Crystal  Space group  System  Theory  Remark  Energy of defect formation with the Fermi level at the gap centre [eV]
LiCaYBr6  P-31c  Br(i) center, optimal growth conditions for forming the defect  r²SCAN+rVV10 with HSE06 band edges  -  1.35
Sr2SiS4  P21/m  S vacancy, site 4f at 0.01 0.5 0.74, in the growth that favours it most  r²SCAN with HSE06 band edges  further charges may be stable; By its imaginary polar vibration the perfect crystal would distort at 0 K, and these numbers are for the undistorted form  1.51
K2(OH)Br  P2_1/m  V(H) center, optimal growth conditions for forming the defect  r²SCAN with HSE06 band edges  further charges may be stable  0.75
Sb2AsS2  C2/m  O(S) center, 4i site at (0.4, 0, 0.07), under the growth conditions most favorable for the defect  r²SCAN+rVV10 with HSE06 band edges  further charges may be stable  0.48
Cu2CdSiTe2Se2  Fmm2  V(Cd) center, optimal growth conditions for forming the defect  r²SCAN+rVV10 with HSE06 band edges  -  0.51
BaPd2S4  P2_1/m  Br(S) center, crystallographic site 2e at (0.8, 0.25, 0.51), synthesis conditions most favoring the defect  r²SCAN with HSE06 band edges  -  1.21
calcium pyrotantalate  C2/m  Ti(Ta) center, optimal growth conditions for forming the defect  r²SCAN with HSE06 band edges  further charges may be stable  0.22
O3-NaRhO2  R-3m  Ho on Na's site, in the growth that favours it most  r²SCAN with HSE06 band edges  further charges may be stable  2.91
ErMoO4F  P21/c  Mo on Er's site, in the growth that favours it most  r²SCAN with HSE06 band edges  further charges may be stable  1.53
Ba3Ti2O7  Fmm2  F(O) center, 8c site (0, 0.19, 0.51), most favorable growth conditions for this defect  r²SCAN with HSE06 band edges  further charges may be stable  -1.61
Ba2YTaO6  Fm-3m  N on O's site, in the growth that favours it most  r²SCAN with HSE06 band edges  further charges may be stable; The perfect crystal gains by a distortion that a defect or a carrier set off in another calculation, so it is probably unstable at 0 K, and these numbers are for the undistorted form  1.32
AgCuCdSiSe4  I-4  Si vacancy, in the growth that favours it most  r²SCAN with HSE06 band edges  further charges may be stable  2.97